First-principles data

hR24-tungsten triboride (temperature: 600, bands: hse06, doping: 20) was studied in Boltzmann transport at a constant relaxation time (r2SCAN's bands fitted to HSE06's, with spin-orbit coupling), where its thermopower at 600 K for electron doping of 10²⁰ cm⁻³ within the constant scattering time approximation equals -18 μV K⁻¹, its electron m*_cond at n = 10²⁰ cm⁻³ and 600 K equals 0.20 mₑ, its Fermi surface complexity factor at 600 K for an electron concentration of 10²⁰ cm⁻³ equals 16.2, its p-type Seebeck coefficient S (CRTA, p = 10²⁰ cm⁻³, T = 600 K) equals -9 μV K⁻¹, its conductivity effective mass at a hole concentration of 10²⁰ cm⁻³ and 600 K equals 0.19 mₑ and its Fermi surface complexity factor at 600 K for a hole concentration of 10²⁰ cm⁻³ equals 9.5.